DFT results

- orthorhombic LuMoO3 (#62): DFT (r2SCAN) calculated density 8.98 g/cm³, signed distance to the hull of all other phases (positive above) 137 meV/atom, atomisation energy per atom 6.46 eV atom⁻¹
- orthorhombic Tm2TeS2 (#62), nonmagnetic calculation: r²SCAN+rVV10 calculated density 7.67 g/cm³
- cubic HfScIr2 (#225): DFT (r2SCAN) calculated density 14.79 g/cm³, average nearest-neighbor distance ⟨d_NN⟩ 2.809 angstrom, unit-cell edge length a 6.488 angstrom, ⟨d⟩ from the Sc site to its 8 NNs 2.809 angstrom
- hexagonal Zn3HfO5 (#194): DFT (r2SCAN) calculated density 7.06 g/cm³, signed distance to the hull of all other phases (positive above) 210 meV/atom, atomisation energy per atom 4.92 eV atom⁻¹
- triclinic Fe(O2)F2 (#2): r²SCAN+U+rVV10 calculated density 3.10 g/cm³
- monoclinic CuAl2O4 (#8): DFT (r2SCAN) calculated density 4.59 g/cm³; vs measured: CuAl2O4 (Fd-3m): density 4532 kg/m³ (293 K)
- rhombohedral Zr6Ta2NbC2N7 (#160): DFT (r2SCAN) calculated density 8.89 g/cm³, signed distance to the hull of all other phases (positive above) 41 meV/atom, atomisation energy per atom 7.41 eV atom⁻¹, density of states at the Fermi energy 0.27 per eV per atom
- monoclinic LiAgAl2Te4 (#7): DFT (r2SCAN) calculated density 4.63 g/cm³, signed distance to the hull of all other phases (positive above) 3 meV/atom, atomisation energy per atom 3.23 eV atom⁻¹
- orthorhombic LuSi (#63): DFT (r2SCAN) calculated density 8.500 g/cm³, average nearest-neighbor distance ⟨d_NN⟩ 2.668 angstrom, unit-cell edge length a 4.138 angstrom, lattice parameter b 10.23 angstrom, c lattice constant 3.748 angstrom, ⟨d⟩ from the Lu site to its 7 NNs 2.918 angstrom; vs measured: density 8.461 g/cm³ (X-ray), a = 4.15, c = 3.75 Å (on the paper's own axes)
- FeWO3F3 (R3): r²SCAN+U+rVV10 calculated density 5.64 g/cm³, signed distance to the hull of all other phases (positive above) 21 meV/atom
- orthorhombic Mg3CdSe4 (#31): DFT (r2SCAN) calculated density 3.87 g/cm³, signed distance to the hull of all other phases (positive above) 1 meV/atom, atomisation energy per atom 3.33 eV atom⁻¹
- orthorhombic SrInSn4 (#71): DFT (r2SCAN) calculated density 6.36 g/cm³, signed distance to the hull of all other phases (positive above) 46 meV/atom, atomisation energy per atom 3.14 eV atom⁻¹, density of states at the Fermi energy 0.38 per eV per atom
- hexagonal ScNiP (#187): DFT (r2SCAN) calculated density 5.04 g/cm³, atomisation energy per atom 5.27 eV atom⁻¹, density of states at the Fermi energy 0.459 per eV per atom
- Ta5Ge3 (I4/mcm): DFT (r2SCAN) calculated density 14.12 g/cm³, signed distance to the hull of all other phases (positive above) -52 meV/atom, atomisation energy per atom 6.85 eV atom⁻¹, density of states at the Fermi energy 0.38 per eV per atom
- silicon yttrium aluminum oxynitride glass (Y/(Si+Y+Al) = 0.15, Al/(Si+Y+Al) = 0.06, N/(N+O) = 0.3): a learned potential mass density (ρ) 3.015 g/cm³, atom density 76.896 atoms/nm³, mean cation co-ordination number 4.357
- hexagonal K4P2O7 (#194): DFT (r2SCAN) calculated density 2.44 g/cm³, signed distance to the hull of all other phases (positive above) 24 meV/atom, atomisation energy per atom 4.73 eV atom⁻¹; vs measured: K4P2O7 (phase not stated): density 2.33 g/cm³